Calculated properties

With r2SCAN+rVV10, we obtain for La3PSe6 (Cmc2_1, no. 36) a mean Bader atomic volume of lanthanum of 22.5 Å³, a mean Bader atomic volume of phosphorus of 22.2 Å³ and a mean Bader atomic volume of selenium of 35.3 Å³.
Calculations on ZnNiO(AsO4) (Pnma) with r2SCAN+U yield a principal component of the electric field gradient at the zinc site of -10.1 ×10²¹ V/m², an electric field gradient asymmetry η at the zinc nucleus of 0.32, a magnitude of CQ(Zn) of 29.9 MHz, a highest NQR transition frequency for Zn of 8.80 MHz, a principal component of the electric field gradient at the nickel site of 2.59 ×10²¹ V/m² and an electric field gradient asymmetry η at the nickel nucleus of 0.54.